HSE06+SOC gives trigonal CaCd$_{2}$Sb$_{2}$ in P$\bar{3}$m1 an intrinsic a-axis thermopower at room temperature of -325 μV K⁻¹, an intrinsic a-axis thermopower at 600 K of -312 μV K⁻¹, an intrinsic a-axis thermopower at 900 K of -250 μV K⁻¹, an intrinsic Seebeck coefficient along the c axis at room temperature of 364 μV K⁻¹, an intrinsic Seebeck coefficient along the c axis at 600 K of 341 μV K⁻¹ and an intrinsic Seebeck coefficient along the c axis at 900 K of 273 μV K⁻¹.
HSE06+SOC predicts that hexagonal AsBa$_{3}$N in P6$_{3}$/mmc has a S$_{undoped}$(900 K) of -53 μV K⁻¹.
r2SCAN+SOC gives orthorhombic Ba$_{2}$NO$_{3}$Ta in Cmcm an intrinsic a-axis thermopower at 900 K of -591 μV K⁻¹, a thermoelectric power of the undoped crystal parallel to the b axis at 900 K of -395 μV K⁻¹ and an intrinsic Seebeck coefficient along the c axis at 900 K of -187 μV K⁻¹.
r2SCAN+SOC predicts that monoclinic AuCuS$_{4}$ in P2/c (remark: The undoped crystal's own electrons and holes change the coefficient by 10 μV/K or more up to 10¹⁸ per cm³ at 300 K, up to 10¹⁹ at 600 K and up to 10²⁰ at 900 K, and the second set's often at heavier doping and lower temperature too. Those values, of which some even have their sign reversed, hang on the gap, and on giving electrons and holes the same relaxation time. r2SCAN usually makes a gap too narrow. HSE06 gives these bands a gap of 0.71 eV) has a S$_{undoped}$(300 K) of -66 μV K⁻¹, a S$_{undoped}$(600 K) of -54 μV K⁻¹ and a S$_{undoped}$(900 K) of -27 μV K⁻¹.
HSE06+SOC predicts that monoclinic GeIrTe in P2$_{1}$/c has an undoped Seebeck coefficient along the best-conducting direction at 600 K of 723 μV K⁻¹, an undoped Seebeck coefficient along the best-conducting direction at 900 K of 484 μV K⁻¹, an undoped Seebeck coefficient along the second-best conducting direction at 600 K of 216 μV K⁻¹, an undoped Seebeck coefficient along the second-best conducting direction at 900 K of 189 μV K⁻¹, an undoped Seebeck coefficient along the third-best conducting direction at 600 K of -445 μV K⁻¹ and an undoped Seebeck coefficient along the third-best conducting direction at 900 K of -204 μV K⁻¹.
r2SCAN+SOC predicts that triclinic AgBaF$_{5}$ in P$\bar{1}$ (remark: The undoped crystal's own electrons and holes change the coefficient by 10 μV/K or more up to 10¹⁸ per cm³ at 900 K, and the second set's often at heavier doping and lower temperature too. Those values hang on the gap, and on giving electrons and holes the same relaxation time. r2SCAN usually makes a gap too narrow. HSE06 gives these bands a gap of 2.98 eV) has an undoped Seebeck coefficient along the best-conducting direction at 900 K of 740 μV K⁻¹, an undoped Seebeck coefficient along the second-best conducting direction at 900 K of -7 μV K⁻¹ and an undoped Seebeck coefficient along the third-best conducting direction at 900 K of -139 μV K⁻¹.
r2SCAN+SOC predicts that trigonal Ge$_{3}$SeTe$_{2}$ in P$\bar{3}$m1 (remark: The undoped crystal's own electrons and holes change the coefficient by 10 μV/K or more up to 10¹⁸ per cm³ at 300 K, up to 10¹⁹ at 600 K and up to 10²⁰ at 900 K, and the second set's often at heavier doping and lower temperature too. Those values hang on the gap, and on giving electrons and holes the same relaxation time. r2SCAN usually makes a gap too narrow. HSE06 gives these bands a gap of 0.29 eV) has an intrinsic a-axis thermopower at room temperature of 103 μV K⁻¹, an intrinsic a-axis thermopower at 600 K of 54 μV K⁻¹, an intrinsic a-axis thermopower at 900 K of 39 μV K⁻¹, an intrinsic Seebeck coefficient along the c axis at room temperature of 161 μV K⁻¹, an intrinsic Seebeck coefficient along the c axis at 600 K of 88 μV K⁻¹ and an intrinsic Seebeck coefficient along the c axis at 900 K of 60 μV K⁻¹.
r2SCAN+SOC predicts that monoclinic La$_{4}$O$_{7}$Pd in C2/m (remark: The undoped crystal's own electrons and holes change the coefficient by 10 μV/K or more up to 10¹⁸ per cm³ at 600 K and up to 10²⁰ at 900 K, and the second set's often at heavier doping and lower temperature too. Those values, of which some even have their sign reversed, hang on the gap, and on giving electrons and holes the same relaxation time. r2SCAN usually makes a gap too narrow. HSE06 gives these bands a gap of 2.17 eV) has a S$_{undoped}$(600 K) of -440 μV K⁻¹ and a S$_{undoped}$(900 K) of -330 μV K⁻¹.
r2SCAN+SOC predicts that Hf2TiNi2Pd2As4 in Pm (remark: The undoped crystal's own electrons and holes change the coefficient by 10 μV/K or more up to 10²⁰ per cm³ at 300 K, up to 10²¹ at 600 K and up to 10²¹ at 900 K, and the second set's often at heavier doping and lower temperature too. Those values, of which some even have their sign reversed, hang on the overlap, and on giving electrons and holes the same relaxation time. r2SCAN can close a real gap. HSE06 gives these bands no gap) has a S$_{undoped}$(300 K) of 0 μV K⁻¹, a S$_{undoped}$(600 K) of 0 μV K⁻¹ and a S$_{undoped}$(900 K) of -3 μV K⁻¹.
r2SCAN+SOC predicts that rhombohedral Bi$_{2}$GeSe$_{4}$ in R3m (remark: The undoped crystal's own electrons and holes change the coefficient by 10 μV/K or more up to 10¹⁹ per cm³ at 300 K, up to 10²⁰ at 600 K and up to 10²⁰ at 900 K, and the second set's often at heavier doping and lower temperature too. Those values, of which some even have their sign reversed, hang on the overlap, and on giving electrons and holes the same relaxation time. r2SCAN can close a real gap. HSE06 gives these bands a gap of 0.03 eV) has a S$_{undoped}$(300 K) of 41 μV K⁻¹, a S$_{undoped}$(600 K) of 22 μV K⁻¹ and a S$_{undoped}$(900 K) of -7 μV K⁻¹.
HSE06+SOC predicts that tetragonal Cd$_{4}$MgO$_{5}$ in I$\bar{4}$ has a S$_{undoped}$(900 K) of -735 μV K⁻¹.
r2SCAN+SOC gives rhombohedral As$_{2}$S$_{4}$Sn$_{3}$Te$_{2}$ in R$\bar{3}$m (remark: The undoped crystal's own electrons and holes change the coefficient by 10 μV/K or more up to 10¹⁸ per cm³ at 300 K, up to 10¹⁹ at 600 K and up to 10²⁰ at 900 K, and the second set's often at heavier doping and lower temperature too. Those values hang on the gap, and on giving electrons and holes the same relaxation time. r2SCAN usually makes a gap too narrow. HSE06 gives these bands a gap of 0.18 eV) an intrinsic a-axis thermopower at room temperature of 159 μV K⁻¹, an intrinsic a-axis thermopower at 600 K of 81 μV K⁻¹ and an intrinsic a-axis thermopower at 900 K of 46 μV K⁻¹.
HSE06+SOC predicts that monoclinic Ca$_{3}$HfN$_{6}$Zr$_{2}$ in C2/m has a S$_{undoped}$(900 K) of -305 μV K⁻¹.
r2SCAN+SOC gives tetragonal IrSi$_{3}$Y in I4mm (remark: The undoped crystal's own electrons and holes change the coefficient by 10 μV/K or more up to 10²¹ per cm³ at 300 K, up to 10²¹ at 600 K and up to 10²¹ at 900 K, and the second set's often at heavier doping and lower temperature too. Those values hang on the overlap, and on giving electrons and holes the same relaxation time. HSE06 gives these bands no gap) a S$_{undoped}$(300 K) of 2 μV K⁻¹, a S$_{undoped}$(600 K) of 3 μV K⁻¹ and a S$_{undoped}$(900 K) of 4 μV K⁻¹.
HSE06+SOC predicts that monoclinic GeS in P2$_{1}$/m has an undoped Seebeck coefficient along the third-best conducting direction at room temperature of 285 μV K⁻¹, an undoped Seebeck coefficient along the third-best conducting direction at 600 K of 158 μV K⁻¹ and an undoped Seebeck coefficient along the third-best conducting direction at 900 K of 108 μV K⁻¹.
HSE06+SOC predicts that orthorhombic NbPRu in Pnma has an intrinsic Seebeck coefficient along the c axis at room temperature of 9 μV K⁻¹, an intrinsic Seebeck coefficient along the c axis at 600 K of 19 μV K⁻¹ and an intrinsic Seebeck coefficient along the c axis at 900 K of 26 μV K⁻¹.
DFT-HSE06 gives hexagonal CuPbTb in P6$_{3}$mc an intrinsic a-axis thermopower at room temperature of -10 μV K⁻¹, an intrinsic a-axis thermopower at 600 K of -19 μV K⁻¹, an intrinsic a-axis thermopower at 900 K of -25 μV K⁻¹, an intrinsic Seebeck coefficient along the c axis at room temperature of -13 μV K⁻¹, an intrinsic Seebeck coefficient along the c axis at 600 K of -24 μV K⁻¹ and an intrinsic Seebeck coefficient along the c axis at 900 K of -33 μV K⁻¹.
r2SCAN+SOC gives Ge4TeSe3 in Pmn21 (remark: The undoped crystal's own electrons and holes change the coefficient by 10 μV/K or more up to 10¹⁸ per cm³ at 600 K and up to 10¹⁹ at 900 K, and the second set's often at heavier doping and lower temperature too. Those values hang on the gap, and on giving electrons and holes the same relaxation time. r2SCAN usually makes a gap too narrow. HSE06 gives these bands a gap of 0.81 eV) a S$_{undoped}$(300 K) of 523 μV K⁻¹, a S$_{undoped}$(600 K) of 221 μV K⁻¹ and a S$_{undoped}$(900 K) of 118 μV K⁻¹.
r2SCAN+SOC predicts that rhombohedral Ge$_{3}$SnTe$_{4}$ in R3m (remark: The undoped crystal's own electrons and holes change the coefficient by 10 μV/K or more up to 10¹⁸ per cm³ at 300 K, up to 10¹⁹ at 600 K and up to 10¹⁹ at 900 K, and the second set's often at heavier doping and lower temperature too. Those values hang on the gap, and on giving electrons and holes the same relaxation time. r2SCAN usually makes a gap too narrow. HSE06 gives these bands a gap of 0.17 eV) has an intrinsic a-axis thermopower at room temperature of 109 μV K⁻¹, an intrinsic a-axis thermopower at 600 K of 80 μV K⁻¹, an intrinsic a-axis thermopower at 900 K of 92 μV K⁻¹, an intrinsic Seebeck coefficient along the c axis at room temperature of -7 μV K⁻¹, an intrinsic Seebeck coefficient along the c axis at 600 K of -49 μV K⁻¹ and an intrinsic Seebeck coefficient along the c axis at 900 K of -52 μV K⁻¹.
r2SCAN+SOC predicts that trigonal Mo$_{2}$S$_{3}$Se in P3m1 (remark: The undoped crystal's own electrons and holes change the coefficient by 10 μV/K or more up to 10¹⁹ per cm³ at 900 K, and the second set's often at heavier doping and lower temperature too. Those values hang on the gap, and on giving electrons and holes the same relaxation time. r2SCAN usually makes a gap too narrow. HSE06 gives these bands a gap of 1.16 eV) has a S$_{undoped}$(600 K) of -135 μV K⁻¹ and a S$_{undoped}$(900 K) of -102 μV K⁻¹.
r2SCAN+SOC gives orthorhombic BaCuLaS$_{2}$Se in Cmcm a S$_{undoped}$(900 K) of -586 μV K⁻¹.
HSE06+SOC predicts that monoclinic S$_{3}$Ta in P2$_{1}$/m has a S$_{undoped}$(300 K) of -145 μV K⁻¹, a S$_{undoped}$(600 K) of -87 μV K⁻¹ and a S$_{undoped}$(900 K) of -70 μV K⁻¹.
HSE06+SOC predicts that orthorhombic SbSe in Imm2 has a S$_{undoped}$(300 K) of 77 μV K⁻¹, a S$_{undoped}$(600 K) of 22 μV K⁻¹ and a S$_{undoped}$(900 K) of -6 μV K⁻¹.
r2SCAN+SOC predicts that tetragonal AgCd$_{2}$GaSe$_{4}$ in I$\bar{4}$2m (remark: The undoped crystal's own electrons and holes change the coefficient by 10 μV/K or more up to 10¹⁸ per cm³ at 900 K, and the second set's often at heavier doping and lower temperature too. Those values hang on the gap, and on giving electrons and holes the same relaxation time. r2SCAN usually makes a gap too narrow. HSE06 gives these bands a gap of 1.39 eV) has a S$_{undoped}$(600 K) of -572 μV K⁻¹ and a S$_{undoped}$(900 K) of -396 μV K⁻¹.